r²SCAN+rVV10 gives Ac₂Rb₃Te₆U (C2/m) an other spins edge below the valence band top of 1.44 eV and an other spins edge above the conduction band bottom of 0.14 eV.
r²SCAN+U gives Li2Cr2PaO7 (Cm) an other spins edge below the valence band top of 1.69 eV and an other spins edge above the conduction band bottom of 1.81 eV.
r²SCAN+U predicts that CrGa₂O₆V (R3) has an other spins edge below the valence band top of 2.15 eV and an other spins edge above the conduction band bottom of 1.08 eV.
r²SCAN+U+rVV10 gives C₁₀H₂₀MnO₁₂ (P1̄) an other spins edge below the valence band top of 0.02 eV and an other spins edge above the conduction band bottom of 0.00 eV.
r²SCAN+U gives Mo₄Na₄O₁₆Pu (I4₁/a) an other spins edge below the valence band top of 0.18 eV and an other spins edge above the conduction band bottom of 0.93 eV.
r²SCAN+U gives CoIn₃Na₃O₈ (R3̄m) an other spins edge below the valence band top of 0.11 eV and an other spins edge above the conduction band bottom of 0.50 eV.
r²SCAN+U predicts that CeCl₆Fr₂Li (Fm3̄m) has an other spins edge below the valence band top of 2.08 eV and an other spins edge above the conduction band bottom of 0.86 eV.
r²SCAN+U predicts that FeMn₄O₈ (C2/m) has an other spins edge below the valence band top of 1.02 eV and an other spins edge above the conduction band bottom of 0.92 eV.
DFT-r2SCAN predicts that Li3CeS3 (R-3) has an other spins edge below the valence band top of 2.08 eV and an other spins edge above the conduction band bottom of 0.52 eV.
r²SCAN+U predicts that O₂V (Pnma) has an other spins edge below the valence band top of 2.40 eV and an other spins edge above the conduction band bottom of 0.90 eV.
r²SCAN+rVV10 gives C₄H₁₄F₄N₂O₂V (P1̄) an other spins edge below the valence band top of 3.07 eV and an other spins edge above the conduction band bottom of 0.70 eV.
r²SCAN+rVV10 predicts that C₁₀H₁₂MnN₂O₈S₂ (P2₁/c) has an other spins edge below the valence band top of 2.26 eV and an other spins edge above the conduction band bottom of 0.12 eV.